When tetragonal Ti<sub>2</sub>FeIr<sub>9</sub> (space group P4/mmm) is calculated with r2SCAN + spin-orbit coupling, the orbital moment of Ti for a-axis magnetisation is 0.000 μ_B. We ran r2SCAN + spin-orbit coupling on tetragonal TaCrIr<sub>2</sub> (space group P4/mmm) and found that its orbital magnetic moment of chromium with spins along the b axis is 0.034 μ_B. When orthorhombic Mn<sub>3</sub>PdAl<sub>4</sub> (space group Pmmm) is calculated with r2SCAN + spin-orbit coupling, the orbital magnetic moment of palladium with spins along the b axis is 0.015 μ_B. We ran r2SCAN + spin-orbit coupling on cubic Rh<sub>2</sub>PdSn (space group Fm-3m) and found that its orbital moment of Rh for a-axis magnetisation is 0.029 μ_B and its orbital moment of Pd for a-axis magnetisation is 0.017 μ_B. We ran r2SCAN + spin-orbit coupling on BaAg2CrS4 (space group I-42m) and found that its orbital contribution to the Cr magnetic moment with spins oriented along the c axis is -0.023 μ_B and its orbital moment of Cr for a-axis magnetisation is -0.019 μ_B. When MnNi2Ir (space group P4/mmm) is calculated with r2SCAN + spin-orbit coupling, the orbital contribution to the Mn magnetic moment with spins oriented along the c axis is 0.091 μ_B, the orbital contribution to the Ni magnetic moment with spins oriented along the c axis is 0.040 μ_B, the orbital contribution to the Ir magnetic moment with spins oriented along the c axis is -0.064 μ_B, the orbital moment of Mn for a-axis magnetisation is 0.045 μ_B, the orbital moment of Ni for a-axis magnetisation is 0.038 μ_B and the orbital moment of Ir for a-axis magnetisation is -0.055 μ_B. When FeSn4 (space group P4/mmm) is calculated with r2SCAN + spin-orbit coupling, the orbital contribution to the Fe magnetic moment with spins oriented along the c axis is 0.077 μ_B and the orbital moment of Fe for a-axis magnetisation is 0.081 μ_B. When cubic CrRh<sub>3</sub>Se<sub>4</sub> (space group P-43m) is calculated with r2SCAN + spin-orbit coupling, the orbital contribution to the Rh magnetic moment with spins oriented along the c axis is 0.005 μ_B, the orbital contribution to the Se magnetic moment with spins oriented along the c axis is 0.002 μ_B and the orbital moment of Se for a-axis magnetisation is 0.002 μ_B. We ran r2SCAN + spin-orbit coupling on tetragonal VNi<sub>6</sub>Ge (space group P4/mmm) and found that its orbital contribution to the V magnetic moment with spins oriented along the c axis is -0.005 μ_B and its orbital moment of V for a-axis magnetisation is -0.003 μ_B. When YFeSn3 (space group Amm2) is calculated with r2SCAN + spin-orbit coupling, the orbital magnetic moment of iron with spins along the b axis is 0.076 μ_B and the orbital contribution to the Fe magnetic moment with spins oriented along the c axis is 0.075 μ_B. When SrCoWO6 (space group C2) is calculated with r2SCAN + spin-orbit coupling, the orbital contribution to the Co magnetic moment with spins oriented along [−0.82 0 1] is 0.011 μ_B and the orbital contribution to the Co magnetic moment with spins oriented along [1 0 0.73] is 0.028 μ_B. When orthorhombic FeRh<sub>2</sub>Ir (space group Cmmm) is calculated with r2SCAN + spin-orbit coupling, the orbital contribution to the Ir magnetic moment with spins oriented along the c axis is -0.028 μ_B and the orbital magnetic moment of iridium with spins along the b axis is -0.025 μ_B.